Simulation summary

| Compound | Space group | Method | Remark | Result |
|---|---|---|---|---|
| HfNZr2 | Cmc2_1 | DFT (r2SCAN) | - | volume of the conventional unit cell 286.5 Å³; number of atoms in the cell 16 |
| L10 FePd | - | CHGNet 0.3.0 (machine-learned potential) | doubtful: it relaxed to a cell whose proportions differ from the given one's by over 8% | unit cell volume (Z = 1) 27.72 Å³ |